Formula; Space group; Case; Functional; Remark; Result
MnCo₂Al₄; R-3m, #166; -; r2SCAN; -; "CIE 1976 lightness 74; colour parameter a* 3; CIELAB b* 9; chroma C* 10"
MnOs₃(0001) surface; P6₃/mmc, #194; -; r2SCAN; -; workfunction 5.0 eV
iron arsenide/O-terminated diamond(111) stack; -; -; r²SCAN with HSE06 band edges; this method failed its lab check; "Schottky barrier Φ_n 4.11 eV; Schottky barrier Φ_p 1.18 eV"
CuRhTeO₆; C2/c, #15; -; r²SCAN+U; -; "plasma frequency ω_p 1.23 eV; v_F,rms 1.34 ×10⁵ m/s; figure of merit ρ_0λ 47.5 ×10⁻¹⁶ Ω m²; lowest free-carrier plasma energy 0.87 eV; ω_p,max 1.47 eV; ρ × λ (best axis) 37.6 ×10⁻¹⁶ Ω m²"
LiCrGe₂O₆; C2/c, #15; -; r²SCAN+U; -; "energy above the convex hull 43 meV atom⁻¹; calculated density 4.47 g/cm^3"
HfZr₂Pd; P4/mmm, #123; neutral vacant Hf site, supercell of 32 atoms; r²SCAN-L; -; D(E) averaged from about 0.4 eV below to about 0.4 eV above E_F 1.011 states/eV per atom
Sn₂CN₂O; Pccn, #56; Cl atom occupying an O lattice site, on 1 of 8 sublattice sites; r2SCAN; -; ΔE_sub 3.1 eV
CaPdSeO₆; P312, #149; -; r2SCAN; -; "most intense Raman peak 603 cm^-1; strongest Raman peak area as % of total spectral area 34; scattering efficiency per unit path length and solid angle of the strongest Raman peak 1100 ×10⁻⁹ per cm per sr; summed Raman efficiency ΣS_i (all peaks) 3100 ×10⁻⁹ per cm per sr; average high-frequency dielectric constant ε_∞ 4.93"
olivine nickel(III) phosphate; -; -; r²SCAN+U; -; "elastic stiffness constant C44 45.4 GPa; elastic stiffness constant C55 57.7 GPa; elastic stiffness constant C66 62.1 GPa"
MgAl₄S₇; Pmn2₁, #31; -; r²SCAN + SOC; -; "energy separation of the spin-split valence bands 2 meV; SOC-induced conduction-band spin splitting 0.00 meV"
BaMn₂Bi₂; I4/mmm, #139; -; r²SCAN + SOC; -; "local orbital moment on Mn for spin quantisation along the c axis 0.069 μB; orbital contribution to the Mn magnetic moment with spins oriented along the a axis 0.058 μB"
Fe₈Co₂Ga; C2/m, #12; -; r2SCAN; -; V/N 12 A^3/atom
KFeNpN₃; P-1, #2; -; r²SCAN shifted to the HSE06 gap; -; "long-wavelength index of refraction 2.92; electronic dielectric constant 8.51; refractive index at 589 nm 3.49; birefringence Δn at long wavelengths 1.242; Δn at 589 nm 2.112; direct absorption edge (α = 1 μm⁻¹) 0.98 eV"
Sn₂Sb; I4/mmm, #139; -; r²SCAN+rVV10; -; "optical absorption per unit volume of a small spherical particle in water between 400 and 700 nm 4.7 μm²/μm³; optical absorption per unit volume of a small spherical particle in water between 700 and 1350 nm 1.8 μm²/μm³"
BaSr₈; I4/mmm, #139; -; r2SCAN; -; "ρλ along the worst axis 35.1 ×10⁻¹⁶ Ω m²; spin polarisation of the current 21 %"
Pb4La2O7; P-1; -; r²SCAN+rVV10; -; "G 17 GPa; Young's modulus E 44 GPa"
Y2CS; R3m; -; r2SCAN; -; VB1–VB2 splitting 0.00 eV
Bi2FeO6; P42/mnm; -; r²SCAN+U; -; bulk elastic modulus 156 GPa
Ca2MgWO6; P21/c; (010) surface, ending in O over O, from the bulk band edges; r2SCAN; -; surface electron affinity χ 3.5 eV
PtCOCl₂; P4₂/m, #84; -; r²SCAN+rVV10; -; "NN C–O separation 1.14 Å; NN Pt–C separation 1.82 Å; NN Pt–Cl separation 2.27 Å"
YAlWO₆; P312, #149; -; HSE06+BSE; -; "binding energy E_bind of the lowest momentum-direct exciton 0.998 eV; E_X (lowest bright state) 3.795 eV; index of refraction n at a wavelength of 589 nm accounting for electron-hole attraction 2.214"
ordered MgS₀.₆Se₀.₄; Cm, #8; -; r2SCAN; -; "lattice parameter a 13.55 Å; unit-cell parameter b 4.084 Å; unit-cell parameter c 10.00 Å; calculated density 2.593 g/cm^3; mean nearest-neighbor separation 2.475 Å; β (conventional cell) 119.6 deg"
Sb₂AsS₂; C2/m, #12; -; r²SCAN+rVV10; has imaginary modes; "largest imaginary phonon frequency -20 cm^-1; frequency of the highest phonon mode 354 cm^-1; frequency of the uppermost LO branch as q → 0 343 cm^-1"
Yb₃Si₅(10-10) grown on lithium sulfide (111); -; -; r²SCAN+rVV10; -; "shortest distance across the interface 2.66 Å; interfacial dipole shift 0.981 eV"